First-principles data

Crystal	Symmetry	Theory	Result
tantalum tungsten nitride TaWN₂	#25	PBE	unit cell volume (Z = 1) 42.58 Å³
ZnCdTe2	P-4m2	PBE	cell volume 129.9 Å³; number of formula units Z 1
Ga3PAs2	P3m1	r2SCAN	unit cell volume 132.5 Å³; number of atoms in the cell 6
barium zirconium tin oxide Ba₂ZrSnO₆	#123	AM05	unit cell volume (Z = 1) 145.3 Å³; volume per atom 14.53 Å³